{"formula": "BiO2", "sg": "C2/c", "xc": "DFT (r2SCAN)", "unit-cell volume [Å³]": 343.0, "number of atoms in the cell": 24}
{"formula": "Ag2BaSSe3Ti", "sg": "Cm", "xc": "r2SCAN-L", "conventional cell volume [Å³]": 423.4, "number of atoms in the cell": 16}